Computed values

We ran PBEsol on Ti3P-type Nb$_3$Si and found that its ρ (I ∥ a) at 300 K is 110 μΩ·cm and its ρ (I ∥ c) at 300 K is 110 μΩ·cm.
We ran r2SCAN on SrY$_2$S$_4$ [No. 62] and found that its wavenumber of the most intense infrared band is 200 cm^-1, its integrated intensity of the strongest infrared absorption band is 1240 km/mol, its total intensity of the IR-active modes is 3602 km/mol and its max. polar LO freq. is 364 cm^-1.
When amorphous 79SiO$_2$·21CaO is calculated with r²SCAN+rVV10 (remark: a learned potential made the glass; this method failed its lab check; its conductivities tend to be low), the Allen–Feldman (AF) thermal conductivity at T = 300 K is 0.850 W m⁻¹ K⁻¹ and the thermal diffusivity coefficient at 300 K is 0.477 mm²/s.
We ran r2SCAN on Ti$_3$Ni$_4$As$_4$ [No. 121] and found that its C11 is 225 GPa, its C12 is 104 GPa, its C13 is 102 GPa, its C33 is 225 GPa, its C44 is 82.1 GPa and its C66 is 88.4 GPa.